trigonal AcAlOsO₆ (space group P312, #149) / r²SCAN / electric field gradient (EFG) V_zz at oxygen nuclei: 6.40 ×10²¹ V/m² / η_Q(O): 0.47 / magnitude of e²qQ/h at the O site: 3.96 MHz / highest O NQR frequency: 1.14 MHz